monoclinic BaSiP2O8 (space group C2/m), under uniaxial strain of -3% in the [010] direction | PBEsol | min. optical phonon freq. at Γ (imag. as negative): 52.43 cm-1 | average ε∞: 2.892 | direction-averaged n(0): 1.701